Calculated properties

AcCeRb₂S₄ (space group P2/m) by r2SCAN+rVV10 -> total magnetic moment 1.00 μB/formula unit
Pd₂MnO₆ (space group P3̄1m) by r2SCAN+U (remark: the magnetic order is undecided) -> magnetic moment 3.00 μB per formula unit
AmAsO4 (space group I41/a) by r²SCAN -> magnetic moment 0.00 μB per formula unit
Ba2NH (space group P-3m1) by r2SCAN+rVV10 -> total spin moment per formula unit 0.00 μB